Computed values

1. barium iron ruthenium oxide (Ba2FeRuO6) (space group #225): r2SCAN+U total spin moment 0.00 μB per formula unit
2. Cu5TeS4 (space group #139): r2SCAN+rVV10 total spin moment 0.00 μB per formula unit
3. potassium sodium gallium hydride (K2NaGaH6) (space group #225): r2SCANh total spin moment 0.00 μB per formula unit
4. CoFe2RuO6 (space group R3): r2SCAN+U total spin moment 5.0 μB per formula unit
5. CsVI3 (space group P63/mmc): PBEsol+U (remark: not the ground state) total spin moment 3.0 μB per formula unit
6. MgGeP2 (space group #92): r2SCAN total spin moment 0.00 μB per formula unit
7. tungsten iron boride (WFe2B3) (space group #38): LDA (remark: another spin order may be lower) total spin moment 2.32 μB per formula unit
8. LiEuCl3 (space group R3c): r2SCAN+rVV10 total spin moment 7.0 μB per formula unit
9. Ag16Cu8PdP7Se32 (space group #1): r2SCAN total spin moment 0.00 μB per formula unit
10. chromium titanium zirconium nitride (CrTiZrN3) (space group #107): LDA (remark: another spin order may be lower) total spin moment 2.34 μB per formula unit
11. intermetallic CaAu2 (space group #139): PBE total spin moment 0.00 μB per formula unit
12. titanium palladium antimonide (Ti6PdSb) (space group #200): r2SCAN total spin moment 0.00 μB per formula unit